compound, space group, case, functional, calculated band gap [eV], measured
TcPu2H6, Fm-3m, -, HSE06, 0.00, -
ε-Bi2O3, Pccn, +2% [100] uniaxial strain, evGW0@PBEsol, 3.18, Bi2O3 (phase not stated): band gap 2.8 eV (n-type electrode)
Zn4S3Se, P3m1, -, TPSS, 1.77, -
GaNiMgSr, R3m, -, HSE12, 0.00, -